With r²SCAN, we obtain for IrCu2Zn2 (space group #15) a resistivity times mean free path along worst axis of 14.8 ×10⁻¹⁶ Ω m².

Calculations on LaAgZn2 (space group #62) with r²SCAN yield a resistivity times mean free path along worst axis of 22.3 ×10⁻¹⁶ Ω m².

Calculations on BaRhSn5 (space group #123) with r²SCAN yield a resistivity times mean free path along worst axis of 34.7 ×10⁻¹⁶ Ω m².

With r²SCAN, we obtain for VPd4Al (space group #123) a resistivity times mean free path along worst axis of 21.7 ×10⁻¹⁶ Ω m².

Calculations on TaCoGa (space group P-6m2) with r²SCAN yield a resistivity times mean free path along worst axis of 16.6 ×10⁻¹⁶ Ω m².

With r²SCAN, we obtain for Y3RuGa3Si2 (space group #189) a resistivity times mean free path along worst axis of 34.9 ×10⁻¹⁶ Ω m².

With r²SCAN, we obtain for Na3Mn2CrSe6 (space group #12) a resistivity times mean free path along worst axis of 93.6 ×10⁻¹⁶ Ω m² and a spin polarisation of current of 100 %.

Calculations on Ti2W3As4 (space group #8) with r²SCAN yield a resistivity times mean free path along worst axis of 44.1 ×10⁻¹⁶ Ω m².